Computed values

When Zn$_3$RuNb$_2$ (P6$_3$/mmc) is calculated with r2SCAN meta-GGA, the interband ε2 (0.5 eV) is 93, the interband ε2 (0.75 eV) is 65, the interband ε2 (1 eV) is 58, the interband ε2 (1.25 eV) is 52, the interband ε2 (1.5 eV) is 33 and the interband ε2 (2 eV) is 27. We ran r²SCAN with HSE06 band edges on Dy at the Tm position in MoTmO$_4$F (C2/m) (in the growth that favours it most) and found that its formation energy with Fermi level in mid gap is 0.09 eV.